Simulation summary

With HSE06+D3, we obtain for trigonal TiW2O8 (P-3m1) a unit-cell volume of 170.3 Å³, a number of formula units Z of 1 and a volume per atom of 15.48 Å³.